First-principles data

PET-OMAD-S (machine-learned potential) gives Zr<sub>3</sub>Pd<sub>4</sub>Sb<sub>4</sub> (I-42m) a cell volume of 491.8 Å³ and a number of atoms in the cell of 22. DFT (r2SCAN) gives Ca<sub>3</sub>VSe<sub>4</sub> (Pm-3m) a volume of the unit cell (8 atoms) of 195.0 Å³. DFT (r2SCAN) predicts that ScGe<sub>3</sub>Te<sub>6</sub> (P312) has a cell volume (Z = 1) of 320.5 Å³. r²SCAN+rVV10 predicts that spinel Lu<sub>2</sub>MgSe<sub>4</sub> has a unit cell volume (56 atoms) of 1484 Å³. PET-OMat-S (machine-learned potential) gives Ag<sub>5</sub>NiSn<sub>2</sub> (Pmm2) a unit cell volume (8 atoms) of 146.5 Å³. PET-OMat-S (machine-learned potential) predicts that CoV3P4 (Pm) has a volume of the conventional unit cell of 104.1 Å³, a number of formula units Z of 1 and a volume per atom of 13.01 Å³. optB88-vdW predicts that Hf3Pb (Pm-3m) has a unit cell volume (Z = 1) of 90.32 Å³. DFT (PBE) predicts that La2FeNiIn (Pbam) has a cell volume (20 atoms) of 469.4 Å³. DFT (r2SCAN) gives YZn<sub>2</sub>Al<sub>3</sub> (P6/mmm) a unit-cell volume of 107.4 Å³ and a number of atoms in the cell of 6. DFT-LDA gives Rb<sub>2</sub>TeBr<sub>4</sub>I<sub>2</sub> (I4/m) a conventional cell volume of 612.2 Å³ and a number of atoms in the cell of 18. DFT (PBEsol) gives C<sub>2</sub>Si<sub>3</sub> (Cm) a volume of the unit cell (20 atoms) of 233.5 Å³. DFT (r2SCAN) gives Re<sub>2</sub>RuC (P-6m2) a unit cell volume (4 atoms) of 48.28 Å³. r²SCAN+rVV10 predicts that P4S3I2 (Pnma) has a volume of the unit cell of 1007 Å³ and a number of formula units Z of 4. DFT (r2SCAN) predicts that RbPuIrO<sub>6</sub> (C2/m) has a unit-cell volume of 581.8 Å³ and a number of atoms in the cell of 36. r²SCAN+rVV10 gives RbHg<sub>2</sub>Cd<sub>2</sub>As<sub>3</sub> (Pmmm) a conventional cell volume of 211.2 Å³ and a number of atoms in the cell of 8. rev-vdW-DF2 predicts that Sn<sub>2</sub>PtSe<sub>6</sub> (P-31m) has a volume of the unit cell of 225.3 Å³, a number of formula units Z of 1 and a volume per atom of 25.04 Å³.